DFT results

formula & space group & method & remark & result \\
\hline
Ge$_{9}$Si$_{2}$C & P3m1 & MS-PBEl & - & unit cell volume 248.0 Å³; number of formula units Z 1 \\
Co$_{2}$YGe$_{2}$ & Fmmm & HSE06 hybrid DFT & - & unit cell volume 307.7 Å³; number of formula units Z 4 \\
NaSbBrF$_{3}$ & R-3 & r2SCAN meta-GGA & - & unit cell volume (hexagonal axes) 758.9 Å³; number of atoms in the cell 36 \\
Fe$_{17}$Er$_{2}$C$_{3}$ & R-3m & r2SCAN meta-GGA & - & unit cell volume (hexagonal axes) 815.8 Å³; number of formula units Z 3 \\
LaMn2Ge2 & Fmmm & HSE06 hybrid DFT & - & unit cell volume 413.1 Å³; number of atoms in the cell 20 \\
Ca5Y3Se8 & R-3m & r²SCAN+rVV10 & - & unit cell volume (hexagonal axes) 1185 Å³; number of formula units Z 3 \\
Ga$_{6}$PSb$_{5}$ & Cm & PBE+D3 & - & unit cell volume (Z = 2) 673.9 Å³ \\
L12 Ru$_{3}$Nb & - & DFT-LDA & - & unit cell volume 56.43 Å³; number of formula units Z 1 \\
TaAlSi & P3112 & DFT (PBEsol) & - & unit cell volume (Z = 3) 137.4 Å³ \\
KGaAl$_2$SnP$_4$ & P3m1 & r²SCAN+rVV10 & - & unit cell volume (9 atoms) 209.3 Å³; volume per atom 23.26 Å³ \\
HfSc$_{2}$Cs$_{2}$S$_{6}$ & C2/m & r²SCAN+rVV10 & - & unit cell volume 593.3 Å³; number of formula units Z 2 \\
AlLaCaSiN$_{4}$ & P2$_{1}$ & HSE06 hybrid DFT & - & unit cell volume (16 atoms) 207.4 Å³ \\
Pb4Zr3O10 & I4/mmm & r2SCAN meta-GGA & - & unit cell volume (34 atoms) 507.4 Å³; volume per atom 14.92 Å³ \\
MoFr$_{2}$OI$_{5}$ & I4mm & r2SCAN meta-GGA & not the ground state & unit cell volume 798.4 Å³; number of formula units Z 2 \\
HfPt2Se3Te3 & P3m1 & HSE06+D3(BJ) & - & unit cell volume 202.3 Å³; number of formula units Z 1 \\
LuSb₂O₄Cl & P4/mmm & r²SCAN+D3(BJ) & - & unit cell volume 120.7 Å³; number of formula units Z 1 \\